Simulation summary

Compound	Symmetry	Theory	Remark	σ_aa/τ at zero doping and T = 300 K [×10¹⁸ per Ω m s]	σ_aa/τ at zero doping and T = 600 K [×10¹⁸ per Ω m s]	σ_aa/τ at zero doping and T = 900 K [×10¹⁸ per Ω m s]	Intrinsic b-axis conductivity normalised by the relaxation time τ at room temperature [×10¹⁸ per Ω m s]	Intrinsic b-axis conductivity normalised by the relaxation time τ at 600 K [×10¹⁸ per Ω m s]	Intrinsic b-axis conductivity normalised by the relaxation time τ at 900 K [×10¹⁸ per Ω m s]
HfZr2N4	Cmcm	r²SCAN with spin–orbit coupling	The undoped crystal's own electrons and holes change the coefficient by 10 μV/K or more up to 10¹⁸ per cm³ at 300 K, up to 10¹⁹ at 600 K and up to 10²⁰ at 900 K, and the second set's often at heavier doping and lower temperature too. Those values, of which some even have their sign reversed, hang on the gap, and on giving electrons and holes the same relaxation time. r2SCAN usually makes a gap too narrow. HSE06 gives these bands a gap of 0.71 eV	0.012	0.45	2.0	0.010	0.31	1.2